Computed values

formula & symmetry & functional & remark & result \\
\hline
Cu$_2$ZnGeSeS$_3$ & Cm, No. 8 & r2SCAN & - & unit cell volume 308.5 Å³; number of atoms in the cell 16 \\
YCuP$_2$ & I$\bar{4}$m2, No. 119 & r²SCAN+rVV10 & - & unit cell volume (8 atoms) 139.1 Å³ \\
La$_3$CAs & Pm$\bar{3}$m, No. 221 & MS1 & - & volume of the unit cell 132.0 Å³; number of atoms in the cell 5 \\
Ta$_3$NbSn$_2$O$_{12}$ & P1, No. 1 & PBEsol & - & volume of the conventional unit cell 232.1 Å³; number of atoms in the cell 18; volume per atom 12.89 Å³ \\
ZnAlAsS & R3m, No. 160 & mBEEF & doubtful: the cell isn't fully relaxed & unit cell volume (hexagonal axes, Z = 3) 258.7 Å³ \\
alpha-Ga$_4$GeO$_8$ & - & PBEsol & - & unit cell volume 284.7 Å³; number of atoms in the cell 26 \\
Re₄MnC₂ (rhenium manganese carbide) & P3̄m1 & r2SCAN & - & cell volume 84.21 Å³; number of formula units Z 1 \\
Fe$_2$Co$_2$RhIr$_3$ & P$\bar{6}$m2, No. 187 & r2SCAN & - & volume of the unit cell 103.8 Å³; number of formula units Z 1; volume per atom 12.97 Å³ \\
Sr$_2$NbZrO$_6$ & P4/mmm, No. 123 & SevenNet-0 (machine-learned potential) & - & cell volume (Z = 1) 142.6 Å³; volume per atom 14.26 Å³ \\
PbGeP2 & R3m & MACE-MPA-0+D3(BJ) (machine-learned potential) & - & unit cell volume (hexagonal axes, 12 atoms) 313.2 Å³ \\
3R-LaCuO$_2$ & - & RPBE & - & cell volume (hexagonal axes, Z = 3) 226.7 Å³ \\
LaAg$_5$Te$_4$ & C2/m, No. 12 & r²SCAN-L & - & volume of the conventional unit cell (Z = 2) 579.8 Å³ \\